Simulation summary

DFT (r2SCAN) predicts that Gd3GaO6 (Cmc21) has a √⟨u²⟩ per Cartesian component for Gd at 298 K of 0.066 Å, a √⟨u²⟩ per Cartesian component for Ga at 298 K of 0.068 Å and a √⟨u²⟩ per Cartesian component for O at 298 K of 0.079 Å.

DFT (r2SCAN) gives Ca₂HfSnN₄ (P2/m, #10) a √⟨u²⟩ per Cartesian component for Ca at 298 K of 0.067 Å, a √⟨u²⟩ per Cartesian component for Hf at 298 K of 0.062 Å, a √⟨u²⟩ per Cartesian component for Sn at 298 K of 0.060 Å and a √⟨u²⟩ per Cartesian component for N at 298 K of 0.066 Å.

DFT (r2SCAN) gives BiAlRhO₆ (P-31c, #163) a √⟨u²⟩ per Cartesian component for Bi at 298 K of 0.057 Å, a √⟨u²⟩ per Cartesian component for Al at 298 K of 0.064 Å, a √⟨u²⟩ per Cartesian component for Rh at 298 K of 0.051 Å and a √⟨u²⟩ per Cartesian component for O at 298 K of 0.074 Å.

r2SCAN+rVV10 predicts that Sr₃Te₂S (P-3m1, #164) has a √⟨u²⟩ per Cartesian component for Sr at 298 K of 0.102 Å, a √⟨u²⟩ per Cartesian component for Te at 298 K of 0.100 Å and a √⟨u²⟩ per Cartesian component for S at 298 K of 0.102 Å.

DFT (r2SCAN) predicts that La₂Ti₂O₇ (P2₁, #4) has a √⟨u²⟩ per Cartesian component for La at 298 K of 0.081 Å, a √⟨u²⟩ per Cartesian component for Ti at 298 K of 0.067 Å and a √⟨u²⟩ per Cartesian component for O at 298 K of 0.085 Å.

DFT (r2SCAN) predicts that Zn₂AlAsO₆ (C2/c, #15) has a √⟨u²⟩ per Cartesian component for Zn at 298 K of 0.075 Å, a √⟨u²⟩ per Cartesian component for Al at 298 K of 0.064 Å, a √⟨u²⟩ per Cartesian component for As at 298 K of 0.057 Å and a √⟨u²⟩ per Cartesian component for O at 298 K of 0.074 Å.

DFT (r2SCAN) predicts that Li₂HfF₆ (P-31m, #162) has a √⟨u²⟩ per Cartesian component for Li at 298 K of 0.119 Å, a √⟨u²⟩ per Cartesian component for Hf at 298 K of 0.075 Å and a √⟨u²⟩ per Cartesian component for F at 298 K of 0.103 Å.

DFT (r2SCAN) gives ZnPd₂PtO₆ (Cmmm, #65) a √⟨u²⟩ per Cartesian component for Zn at 298 K of 0.096 Å, a √⟨u²⟩ per Cartesian component for Pd at 298 K of 0.054 Å, a √⟨u²⟩ per Cartesian component for Pt at 298 K of 0.055 Å and a √⟨u²⟩ per Cartesian component for O at 298 K of 0.071 Å.

r2SCAN+rVV10 gives C₆H₁₄Cl₄N₄ (Pnnm, #58) a √⟨u²⟩ per Cartesian component for C at 298 K of 0.127 Å, a √⟨u²⟩ per Cartesian component for H at 298 K of 0.189 Å, a √⟨u²⟩ per Cartesian component for N at 298 K of 0.133 Å and a √⟨u²⟩ per Cartesian component for Cl at 298 K of 0.157 Å.

DFT (r2SCAN) gives Li3TaO4 (P2/c) a √⟨u²⟩ per Cartesian component for Li at 298 K of 0.123 Å, a √⟨u²⟩ per Cartesian component for Ta at 298 K of 0.064 Å and a √⟨u²⟩ per Cartesian component for O at 298 K of 0.078 Å.

r2SCAN+U predicts that Y2VO5 (C2/c) has a √⟨u²⟩ per Cartesian component for Y at 298 K of 0.076 Å, a √⟨u²⟩ per Cartesian component for V at 298 K of 0.075 Å and a √⟨u²⟩ per Cartesian component for O at 298 K of 0.096 Å.

DFT (r2SCAN) gives 1:2 ordered perovskite Ba₃ZnTa₂O₉ a √⟨u²⟩ per Cartesian component for Ba at 298 K of 0.077 Å, a √⟨u²⟩ per Cartesian component for Zn at 298 K of 0.080 Å, a √⟨u²⟩ per Cartesian component for Ta at 298 K of 0.055 Å and a √⟨u²⟩ per Cartesian component for O at 298 K of 0.084 Å.

r2SCAN+rVV10 predicts that BaCaMgBi₂ (Cmc2₁, #36) has a √⟨u²⟩ per Cartesian component for Ba at 298 K of 0.120 Å, a √⟨u²⟩ per Cartesian component for Ca at 298 K of 0.115 Å, a √⟨u²⟩ per Cartesian component for Mg at 298 K of 0.118 Å and a √⟨u²⟩ per Cartesian component for Bi at 298 K of 0.106 Å.

r2SCAN+rVV10 gives Ba₅OS₄ (I4, #79) a √⟨u²⟩ per Cartesian component for Ba at 298 K of 0.110 Å, a √⟨u²⟩ per Cartesian component for O at 298 K of 0.151 Å and a √⟨u²⟩ per Cartesian component for S at 298 K of 0.107 Å.

DFT (r2SCAN) predicts that Cu₃CdTi₄O₁₂ (Im-3, #204) has a √⟨u²⟩ per Cartesian component for Cu at 298 K of 0.069 Å, a √⟨u²⟩ per Cartesian component for Cd at 298 K of 0.109 Å, a √⟨u²⟩ per Cartesian component for Ti at 298 K of 0.075 Å and a √⟨u²⟩ per Cartesian component for O at 298 K of 0.074 Å.

r2SCAN+U gives Ca₃Mo₂Si₃O₁₂ (Ia-3d, #230) a √⟨u²⟩ per Cartesian component for Ca at 298 K of 0.078 Å, a √⟨u²⟩ per Cartesian component for Mo at 298 K of 0.057 Å, a √⟨u²⟩ per Cartesian component for Si at 298 K of 0.059 Å and a √⟨u²⟩ per Cartesian component for O at 298 K of 0.074 Å.

r2SCAN+U predicts that Ba3CoTa2O9 (P-3m1) has a √⟨u²⟩ per Cartesian component for Ba at 298 K of 0.076 Å, a √⟨u²⟩ per Cartesian component for Co at 298 K of 0.068 Å, a √⟨u²⟩ per Cartesian component for Ta at 298 K of 0.054 Å and a √⟨u²⟩ per Cartesian component for O at 298 K of 0.083 Å.

DFT (r2SCAN) predicts that SrAu₂Ga₂ (P4/nmm, #129) has a √⟨u²⟩ per Cartesian component for Sr at 298 K of 0.106 Å, a √⟨u²⟩ per Cartesian component for Au at 298 K of 0.124 Å and a √⟨u²⟩ per Cartesian component for Ga at 298 K of 0.120 Å.

r2SCAN+U+rVV10 predicts that V₂Te₂O₇F₂ (P-1, #2) has a √⟨u²⟩ per Cartesian component for V at 298 K of 0.094 Å, a √⟨u²⟩ per Cartesian component for Te at 298 K of 0.100 Å, a √⟨u²⟩ per Cartesian component for O at 298 K of 0.124 Å and a √⟨u²⟩ per Cartesian component for F at 298 K of 0.113 Å.

DFT (r2SCAN) gives BaCF (C2/m, #12) a √⟨u²⟩ per Cartesian component for Ba at 298 K of 0.107 Å, a √⟨u²⟩ per Cartesian component for C at 298 K of 0.138 Å and a √⟨u²⟩ per Cartesian component for F at 298 K of 0.129 Å.

r2SCAN+rVV10 gives Ba2NCl (R-3m) a √⟨u²⟩ per Cartesian component for Ba at 298 K of 0.107 Å, a √⟨u²⟩ per Cartesian component for N at 298 K of 0.140 Å and a √⟨u²⟩ per Cartesian component for Cl at 298 K of 0.131 Å.

DFT (r2SCAN) gives SmSF (P4/nmm, #129) a √⟨u²⟩ per Cartesian component for Sm at 298 K of 0.069 Å, a √⟨u²⟩ per Cartesian component for S at 298 K of 0.075 Å and a √⟨u²⟩ per Cartesian component for F at 298 K of 0.088 Å.

r2SCAN+rVV10 gives RbSmTe₂ (R-3m, #166) a √⟨u²⟩ per Cartesian component for Rb at 298 K of 0.140 Å, a √⟨u²⟩ per Cartesian component for Sm at 298 K of 0.108 Å and a √⟨u²⟩ per Cartesian component for Te at 298 K of 0.109 Å.

DFT (r2SCAN) predicts that DyAg2In (Fm-3m) has a √⟨u²⟩ per Cartesian component for Dy at 298 K of 0.102 Å, a √⟨u²⟩ per Cartesian component for Ag at 298 K of 0.128 Å and a √⟨u²⟩ per Cartesian component for In at 298 K of 0.099 Å.

DFT (r2SCAN) predicts that Ba(N₃)Cl (P2₁/m, #11) has a √⟨u²⟩ per Cartesian component for Ba at 298 K of 0.105 Å, a √⟨u²⟩ per Cartesian component for N at 298 K of 0.127 Å and a √⟨u²⟩ per Cartesian component for Cl at 298 K of 0.121 Å.

DFT (r2SCAN) gives CaFeOSe (Cmc2₁, #36) a √⟨u²⟩ per Cartesian component for Ca at 298 K of 0.098 Å, a √⟨u²⟩ per Cartesian component for Fe at 298 K of 0.104 Å, a √⟨u²⟩ per Cartesian component for O at 298 K of 0.096 Å and a √⟨u²⟩ per Cartesian component for Se at 298 K of 0.097 Å.

r2SCAN+rVV10 predicts that YAsTe (Pnma) has a √⟨u²⟩ per Cartesian component for Y at 298 K of 0.079 Å, a √⟨u²⟩ per Cartesian component for As at 298 K of 0.083 Å and a √⟨u²⟩ per Cartesian component for Te at 298 K of 0.080 Å.

r2SCAN+rVV10 predicts that Y₄Sb₃ (I-43d, #220) has a √⟨u²⟩ per Cartesian component for Y at 298 K of 0.092 Å and a √⟨u²⟩ per Cartesian component for Sb at 298 K of 0.088 Å.

r2SCAN+U predicts that LiMnO(AsO₄) (P-1, #2) has a √⟨u²⟩ per Cartesian component for Li at 298 K of 0.131 Å, a √⟨u²⟩ per Cartesian component for Mn at 298 K of 0.058 Å, a √⟨u²⟩ per Cartesian component for As at 298 K of 0.060 Å and a √⟨u²⟩ per Cartesian component for O at 298 K of 0.081 Å.

r2SCAN+U predicts that InVF₄ (C2/c, #15) has a √⟨u²⟩ per Cartesian component for In at 298 K of 0.166 Å, a √⟨u²⟩ per Cartesian component for V at 298 K of 0.085 Å and a √⟨u²⟩ per Cartesian component for F at 298 K of 0.126 Å.

DFT (r2SCAN) gives Ca₈PtN₄ (F-43m, #216) a √⟨u²⟩ per Cartesian component for Ca at 298 K of 0.117 Å, a √⟨u²⟩ per Cartesian component for Pt at 298 K of 0.161 Å and a √⟨u²⟩ per Cartesian component for N at 298 K of 0.114 Å.

DFT (r2SCAN) predicts that Na₂HgO₂ (I4/mmm, #139) has a √⟨u²⟩ per Cartesian component for Na at 298 K of 0.112 Å, a √⟨u²⟩ per Cartesian component for Hg at 298 K of 0.101 Å and a √⟨u²⟩ per Cartesian component for O at 298 K of 0.110 Å.